Simulation summary

LaGaF6 (R-3m) by r²SCAN => energy above hull 49 meV/atom, cohesive energy 5.16 eV/atom, density 5.55 g/cm³
BaAg₂Te₂Se₆ (#2) by r2SCAN+rVV10 => energy above hull 73 meV/atom, cohesive energy 3.15 eV/atom, density 6.00 g/cm³, formation energy with spin-orbit coupling -0.435 eV/atom
PbLa2S4 (I-42d) by r²SCAN => energy above hull 14 meV/atom, cohesive energy 5.19 eV/atom, density 5.95 g/cm³, formation energy with spin-orbit coupling -1.936 eV/atom
magnesium carbonate (#62) by r²SCAN => energy above hull 41 meV/atom, cohesive energy 5.74 eV/atom, density 2.92 g/cm³ [experimental value: MgCO3 (R-3c): cohesive energy = 2707.7 kJ/mol (298.15 K, atomisation enthalpy at 298 K), density = 2958 kg/m³ (293 K)]